At the r2SCAN meta-GGA level, Ga2Si2O7 in C2/m (-2.4% uniaxial strain along [001]) shows a largest Si–ligand distance in the first coordination shell of 1.635 Å and a mean strain normal to the load axis of 0.750 %.